Simulation summary

Crystal; Symmetry; Case; Method; Result
CaB4O7; Pmn21; Ca vacancy; r2SCAN with HSE06 band edges; "zero phonon line (electron capture at charge -1) 6.43 eV; relaxation energy (electron capture at charge -1) 1.55 eV; mean phonon energy (electron capture at charge -1) 117 meV; lower bound on the Huang Rhys factor (electron capture at charge -1) 13.2; classical barrier to nonradiative capture (electron capture at charge -1) 3.86 eV; emission peak if radiative (electron capture at charge -1) 4.89 eV"
TiTa2SiC4; R3m, #160; -; r2SCAN meta-GGA; "lattice constant a 3.074 Å; lattice constant c 30.22 Å; density 9.789 g/cm³; mean distance to the nearest neighbour 2.135 Å"